Calculated properties

[r2SCAN] ZnInGaS4 [I-4], at 300 K: lattice thermal conductivity = 10 W/(m K), isotopically pure lattice thermal conductivity = 10 W/(m K), lattice thermal conductivity in 100 nm grains = 4.3 W/(m K), lattice thermal diffusivity = 6.3 mm²/s, isochoric heat capacity = 1.64 MJ/(m³ K), heat capacity weighted anharmonic linewidth percent of frequency = 1.1
[r2SCAN+rVV10] non-crystalline Sn₂₃.₂Zn₇.₄Al₆.₃O₆₃.₂ (remark: a learned potential made the glass): Cahill-Pohl minimum thermal conductivity at 300 K = 1.0 W/(m K), Cahill-Pohl minimum thermal conductivity at high temperature = 1.2 W/(m K), longitudinal speed of sound = 5.48 km/s, transverse speed of sound = 2.87 km/s
[r2SCAN+rVV10] C₁₄H₉BrN₂O₂ [P2₁]: mean electron mass = 18.00 m_e
[r2SCAN] WSi₂/Si(110) Schottky contact, with B segregated at the interface: interface energy = 1.59 J/m²
[r2SCAN] Na₅Tm₄Si₄O₁₆F [I-4]: field gradient Vzz (Si) = 1.38 ×10²¹ V/m², field gradient's asymmetry (Si) = 0.31, field gradient Vzz (F) = -4.63 ×10²¹ V/m², field gradient's asymmetry (F) = 0.00
[HSE06] Pb₂ZnWO₆ [I4/m], under 3 GPa: lattice constant a = 5.580 Å, lattice constant c = 8.077 Å, density = 10.03 g/cm³, mean distance to the nearest neighbour = 2.069 Å, shortest distance from W to its first shell of neighbours = 1.913 Å, longest distance from W to its first shell of neighbours = 1.919 Å
[r2SCAN] sulvanite-type Cu₃TaSe₄: field gradient's asymmetry (Se) = 0.00
[r2SCAN] La₃AlTe₆ [P2₁2₁2]: density = 6.12 g/cm³, cohesive energy = 4.44 eV/atom